First-principles data

Ba5In4Sb6 (space group Pmmn)
functional: r2SCAN+rVV10
energy above the ground-state hull: 0.0 meV/atom
cohesive energy: 3.52 eV atom⁻¹
D_calc: 5.67 g/cm³
formation enthalpy with spin-orbit coupling: -0.956 eV atom⁻¹

F7 Fr3 Y1 (space group Cm)
functional: r²SCAN
energy distance to the opposite-spin VBM: 0.02 eV